Simulation summary

| Crystal | Space group | Case | Theory | Result |
|---|---|---|---|---|
| Si<sub>2</sub>TeSe<sub>3</sub> | No. 8 | - | r²SCAN with spin–orbit coupling | undoped conductivity over relaxation time (900 K) 0.00064 ×10¹⁸ per Ω m s |
| BiBa<sub>6</sub>P<sub>3</sub> | No. 11 | electrons | HSE06 with spin–orbit coupling | highest power factor over relaxation time (300 K) 6.6 ×10¹⁰ W/(m K² s); highest power factor over relaxation time (600 K) 14 ×10¹⁰ W/(m K² s); highest power factor over relaxation time (900 K) 17 ×10¹⁰ W/(m K² s) |